DFT results

r2SCAN+U gives pyrochlore Tm2Mn2O7 a mean spins with what they induce (Mn) of 3 μB. r²SCAN predicts that ScZrAl2 (space group Pmma) has a mean spins with what they induce (Sc) of 0.25 μB. r²SCAN gives Ca2FeCoB2 (space group P-4m2) a mean spins with what they induce (Fe) of 1.01 μB. r2SCAN+U gives FeInF6 (space group P-31c) a mean spins with what they induce (Fe) of 5 μB. r2SCAN+U predicts that BaMn(PO4)2 (space group C2/m) has a mean spins with what they induce (Mn) of 3 μB. r2SCAN+U+rVV10 gives CsMoH2Cl8 (space group P-1) a mean spins with what they induce (Mo) of 1 μB. r2SCAN+U+rVV10 predicts that TlFe2Br6Cl2 (space group P-3) has a mean spins with what they induce (Fe) of 4.5 μB. r2SCAN+U gives LiMnVF6 (space group P321) a mean spins with what they induce (Mn) of 5 μB and a mean spins with what they induce (V) of 2 μB.